Simulation summary

With r2SCAN meta-GGA, we obtain for Mn₂V₂O₇ (C2/m, no. 12) a unit cell volume (22 atoms) of 491.7 Å³.